LuHO (Pnma) / DFT (r2SCAN) / volume of the unit cell 139.9 Å³ / number of atoms in the cell 12 / volume per atom 11.66 Å³